{"formula": "Tl2Cu2PaS4", "sg": "C2/m", "xc": "HSE06", "calculated direct band gap [eV]": 1.19}
{"formula": "Ra₂Sr₂Sb₂O", "sg": "I4/mmm, tetragonal", "xc": "r2SCAN+rVV10", "calculated direct band gap [eV]": 0.85, "calculated band gap in the presence of spin-orbit coupling [eV]": 0.60}
{"formula": "ZnBr₂ (zinc bromide)", "sg": "I4₁/acd, tetragonal", "xc": "MS2", "calculated direct band gap [eV]": 3.99}
{"formula": "Pa₂SeBr₈", "sg": "C2/m, monoclinic", "xc": "HSE06", "calculated direct band gap [eV]": 2.02, "calculated band gap in the presence of spin-orbit coupling [eV]": 1.77, "calculated smallest direct gap including spin–orbit coupling (SOC) [eV]": 1.77}
{"formula": "LiPdGaF₆", "sg": "P-31c, trigonal", "xc": "HSE06", "calculated direct band gap [eV]": 4.39}
{"formula": "Cs₂LaCeS₄", "sg": "P2/m, monoclinic", "xc": "HSE06", "calculated direct band gap [eV]": 2.89}
{"formula": "Mn₂OF₃", "sg": "Imma, orthorhombic", "xc": "HSE06", "calculated direct band gap [eV]": 1.37}
{"formula": "SrAg₂CrF₈", "sg": "P2/m, monoclinic", "xc": "HSE06", "calculated direct band gap [eV]": 0.60}